Simulation summary

Zr3O2 in R-3c, no. 167 was studied in r2SCAN, where its width of the energy window where the principal components of Re ε differ in sign equals 0.00 eV, its CIE 1976 a,b chroma equals 4, its L* colour parameter equals 75.2, its a* value equals 2, its CIE 1976 colour parameter b* equals 3 and its minimum plasma frequency over polarization directions equals 1.45 eV.